r2SCAN gives the Fe7Co (110) surface in Im-3m, cubic an O adsorption energy (r2SCAN) of -1.142 eV.